Simulation summary

Formula & Symmetry & Method & Remark & Total magnetic moment [μB per formula unit] \\
\hline
ThCr2Si2-type LaCo2P2 & I4/mmm & LDA & other calculations of this phase find no net moment & 0.93 \\
BiScO4 & P4/m & r²SCAN & - & 0.00 \\
UP2Se6 & P42/m & r2SCAN+rVV10 & - & 2.00 \\
Bi2Te2S & R-3m & HSE06+D3 & - & 0.00 \\
VSn3S4Te4 & C2 & HSE06 & another spin order may be lower & 1.67 \\
Fr2CrI4 & I4/mmm & r2SCAN+U+rVV10 & - & 4.00 \\
Rh2CuSb & Fm-3m & r²SCAN & - & 0.21 \\
TiCoGe & P-62m & r²SCAN & other calculations of this phase find no net moment & 0.54 \\
K4Sc3Ti2S10 & C2/m & PBEsol & the magnetic order is undecided & 1.00 \\
La2NbRh3As4 & P-4m2 & r²SCAN & - & 0.87 \\
Sr4LaTi5O15 & C2/m & r2SCAN+rVV10 & - & 0.00 \\
TiTaO4 & P-1 & r2SCAN+U & - & 0.00 \\
Mn2VGa & Fm-3m & r²SCAN & - & 4.46 \\
K2CaY2Se5 & P2/m & r2SCAN+rVV10 & - & 0.00 \\
Tl2Cu2CrSe4 & C2/m & r²SCAN & - & 2.74 \\
Co5Ni3 & Cmmm & LDA & - & 9.87 \\
Mn2RhAuSb2 & P-4m2 & mBEEF & another spin order may be lower & 8.41 \\
SnMo4O6 & P4/mbm & r²SCAN & - & 0.00 \\
La2FeAlO6 & R-3 & r2SCAN+U & - & 0.00 \\
Sr23HgSi8O40 & P2 & r²SCAN & - & 0.00 \\
Cr4Be3 & P6/mmm & PBE & - & 0.00 \\
Cu2FeH6 & Fm-3m & r²SCAN & another spin order may be lower & 1.66 \\
EuC2 & I4/mmm & mBEEF & other calculations of this phase find no net moment & 6.92 \\
Ag2GaIO6 & R3 & r2SCAN+rVV10 & - & 0.00 \\
CrBr2 & P42/mnm & r2SCAN+SOC & - & 4.00 \\
Zr6CO8Se2 & P-3m1 & r2SCAN+rVV10 & - & 0.00 \\
EuSe & Pm-3m & r2SCAN+rVV10 & - & 7.0 \\
GaAlO3 & R-3 & HSE06 & - & 0.00 \\
Ta2NbAu & Ama2 & r²SCAN & - & 0.00 \\
YSc2B6 & P6/mmm & r²SCAN & - & 0.00 \\
Cr3P & Pm-3n & r²SCAN & - & 0.00 \\
KNaCdTe2 & I-4m2 & r²SCAN & - & 0.00 \\